{"formula": "orthorhombic Ca2SnO4 (calcium orthostannate)", "sg": "Pbam", "case": "Li_{Ca}", "xc": "DD-RSH-CAM", "emission width at 300 K (electron capture at charge 0) [eV]": 0.73}
{"formula": "rhombohedral YMg3Rh8", "sg": "R3m", "xc": "r2SCAN", "permittivity at 633 nm (ε1)": -17, "permittivity at 633 nm (ε2)": 24}
{"formula": "AcPdTeO6", "sg": "P-31c", "xc": "r2SCAN", "nearest neighbours (Te–O) [Å]": 1.93, "nearest neighbours (Pd–O) [Å]": 2.10, "nearest neighbours (Ac–O) [Å]": 2.53}
{"formula": "trigonal Ag2Cr2TiSe6", "sg": "P-31m", "xc": "HSE06", "electronic permittivity": 12.0, "refractive index": 3.47, "birefringence": 0.543, "reflectance below the gap": 0.305, "electronic polarisability [Å³ per formula unit]": 43.6}
{"formula": "NaGaO2", "sg": "Pbca", "xc": "r2SCAN", "mean Bader charge (Na) [e]": 0.88, "mean Bader charge (Ga) [e]": 1.90, "mean Bader charge (O) [e]": -1.39}
{"formula": "tetragonal Hf2TiNi4Sb4", "sg": "I-42m", "xc": "r2SCAN", "field gradient Vzz (Hf) [×10²¹ V/m²]": -3.62, "field gradient's asymmetry (Hf)": 0.00, "quadrupole coupling size (Hf) [MHz]": 295, "highest NQR line (Hf) [MHz]": 63.1, "field gradient Vzz (Ti) [×10²¹ V/m²]": -0.43, "field gradient's asymmetry (Ti)": 0.00}
{"formula": "Mg2TaN3", "case": "film, in (100) orientation,, ~10 Å slab cut parallel to {11-20} of the hexagonal parent structure, with Zn occupying the outermost Mg sites", "xc": "vdW-DF", "electron affinity [eV]": 3.3}
{"formula": "monoclinic NiZr", "sg": "P2_1/m", "xc": "PBEsol+DMFT", "largest lasting moment of a d shell in the paramagnet [μB]": 0.048, "largest instantaneous moment of a d shell [μB]": 1.048, "mass enhancement of the quasiparticles": 1.072}
{"formula": "orthorhombic CaMgZn", "sg": "Cmcm", "xc": "r2SCAN", "interband ε2 (3 eV)": 4.2, "interband ε2 (5 eV)": 3.0}
{"formula": "monoclinic BaLaScZrO6", "sg": "C2/m", "xc": "LDA", "static dielectric constant": 38}
{"formula": "orthorhombic Li8Bi2Te", "sg": "Immm", "xc": "r2SCAN", "shear modulus [GPa]": 22, "Young's modulus [GPa]": 53}
{"formula": "cubic BaPdSi", "sg": "P2_13", "case": "p-type transport", "xc": "r2SCAN + spin-orbit coupling", "remark": "The undoped crystal's own electrons and holes change the coefficient by 10 μV/K or more up to 10²¹ per cm³ at 300 K, up to 10²¹ at 600 K and up to 10²¹ at 900 K, and the second set's often at heavier doping and lower temperature too. Those values hang on the overlap, and on giving electrons and holes the same relaxation time. HSE06 gives these bands no gap", "Seebeck coefficient at 600 K (doping 1e+18 per cm³) [μV/K]": 16, "Seebeck coefficient at 600 K (doping 1e+19 per cm³) [μV/K]": 16, "Seebeck coefficient at 600 K (doping 1e+20 per cm³) [μV/K]": 17, "Seebeck coefficient at 600 K (doping 1e+21 per cm³) [μV/K]": 19}
{"formula": "hexagonal EuBe3O4", "sg": "P-62c", "xc": "r2SCAN", "electrons per atom (filled shells, Eu 5d)": 0.8, "band centre from the valence band top (filled shells, Eu 5d) [eV]": -6.01, "electrons per atom (filled shells, Eu 4f)": 6.9, "band centre from the valence band top (filled shells, Eu 4f) [eV]": -0.12, "electrons per atom (filled shells, O 2p)": 5.0, "band centre from the valence band top (filled shells, O 2p) [eV]": -6.22}
{"formula": "monoclinic C5H11NO2S", "sg": "P2_1", "xc": "r2SCAN+rVV10", "formation energy [eV per atom]": -0.4}
{"formula": "monoclinic Cu3TiBr2F6", "sg": "C2/m", "xc": "r2SCAN+U", "magnetisation [T]": 0.053, "spin polarisation at Fermi level [%]": -100}
{"formula": "monoclinic LiTi(CO3)(PO4)", "sg": "P2_1", "xc": "r2SCAN shifted to the HSE06 gap", "refractive index at long wavelengths": 1.68, "electronic permittivity": 2.82, "refractive index at 589 nm": 1.71, "birefringence at long wavelengths": 0.047, "birefringence at 589 nm": 0.051, "Abbe number": 28}
{"formula": "Cu2HgIn2S5", "sg": "Cm", "xc": "r2SCAN", "remark": "may be too low, without LO-TO splitting", "highest phonon frequency [cm-1]": 338}
{"formula": "(11-1)-oriented monoclinic Rb4P2S6·6H2O surface", "sg": "P2_1/c", "case": "4 H (out of RbS2H4) termination above O, O (out of RbO), Rb, Rb (out of RbO), RbS2 (out of RbS2H4) and H", "xc": "r2SCAN", "filled surface states above valence top [eV]": 0.19, "tensile surface stress averaged over directions [N/m]": 0.2}
{"formula": "YbAuCd", "sg": "Pnma", "xc": "r2SCAN", "absorption of a small sphere in water (400 to 700 nm) [μm²/μm³]": 21, "absorption of a small sphere in water (700 to 1350 nm) [μm²/μm³]": 4.5}
{"formula": "trigonal CaY2", "sg": "P-3m1", "xc": "r2SCAN", "width of hyperbolic range [eV]": 0.00, "mean interband ε2 from 800 to 2500 nm": 31}
{"formula": "(0001)-oriented rhombohedral TiW3 surface", "sg": "R-3m", "case": "thickness t = 5.5 Å", "xc": "r2SCAN", "density of states within about 0.2 eV of the Fermi level [states/eV per atom]": 1.087}
{"formula": "monoclinic Cs2HPO4·2H2O", "sg": "P2_1/c", "xc": "r2SCAN", "rms displacement along one axis at 298 K (Cs) [Å]": 0.161, "rms displacement along one axis at 298 K (H) [Å]": 0.191, "rms displacement along one axis at 298 K (P) [Å]": 0.128, "rms displacement along one axis at 298 K (O) [Å]": 0.167}
{"formula": "orthorhombic ordered Cd0.5Zn0.5S", "sg": "Pmc2_1", "case": "N_{S}, site 2b, x/a = 0.5, y/b = 0.35, z/c = 0.85", "xc": "r2SCAN with HSE06 band edges", "transition level above valence band (0/-1) [eV]": 0.71, "transition level below conduction band (0/-1) [eV]": 1.91}
{"formula": "CaMoF5", "sg": "P21/c", "xc": "r2SCAN+U", "distance to the next valence band of its spin [eV]": 0.00, "distance to the valence top of the other spin [eV]": 2.99}
{"formula": "trigonal Ca2ZnS3", "sg": "P-3m1", "xc": "BLYP", "elastic constant C44 [GPa]": 11.13}
{"formula": "monoclinic CsMn3O6", "sg": "C2/m", "xc": "r2SCAN+U", "calculated band gap [eV]": 1.0}
{"formula": "tetragonal NiAu2Zn5", "sg": "I4/mmm", "xc": "r2SCAN", "interband ε2 (0.5 eV)": 56, "interband ε2 (0.75 eV)": 52, "interband ε2 (1 eV)": 44, "interband ε2 (1.25 eV)": 22, "interband ε2 (1.5 eV)": 12, "interband ε2 (2 eV)": 14}
{"formula": "orthorhombic ZrAsP", "sg": "Pnma", "xc": "r2SCAN", "states at the Fermi level per eV per atom of its element (Zr 4d)": 0.16, "states at the Fermi level per eV per atom of its element (As 4s)": 0.013, "states at the Fermi level per eV per atom of its element (As 4p)": 0.054, "states at the Fermi level per eV per atom of its element (P 3p)": 0.067}
{"formula": "triclinic Mg3CrV16O36", "sg": "P1", "xc": "r2SCAN+U", "bulk modulus [GPa]": 73}
{"formula": "triclinic CoFe(PO4)2", "sg": "P1", "xc": "r2SCAN+U", "effective density of valence states at 300 K [per cm³]": 2.6e+20, "distance to the next valence band of its spin [eV]": 0.01, "distance to the valence top of the other spin [eV]": 0.01}
{"formula": "monoclinic BaCo2(PO4)2", "sg": "P2_1/c", "xc": "HSE06", "calculated band gap [eV]": 5.0}
{"formula": "ScCoRuIn", "sg": "F-43m", "xc": "r2SCAN", "Neel temperature [K]": 319, "mean field temperature [K]": 430, "Curie Weiss temperature [K]": -332, "magnon bandwidth [meV]": 301, "fastest magnon speed [km/s]": 150}